DFT results

1. NbBiO<sub>5</sub> (#14): r²SCAN magnetic moment 0.00 μB/formula unit
2. TiMnNiO<sub>4</sub> (#95): r²SCAN+U magnetic moment 3.00 μB/formula unit
3. Cu2AuF6 (C2/c): r²SCAN+U magnetic moment 0.00 μB/formula unit
4. ZrTi3N4 (Pm-3m): r²SCAN magnetic moment 0.00 μB/formula unit
5. rhombohedral Cl2F6Ru (R-3): rev-vdW-DF2 (remark: another spin order may be lower) magnetic moment 2.00 μB/formula unit
6. GaTi<sub>2</sub> (#194): vdW-DF2 magnetic moment 0.00 μB/formula unit
7. Co<sub>4</sub>Fe<sub>3</sub>Ge<sub>2</sub> (#164): r²SCAN magnetic moment 14.50 μB/formula unit
8. TcVNiO<sub>7</sub> (#147): r²SCAN+U+rVV10 magnetic moment 0.00 μB/formula unit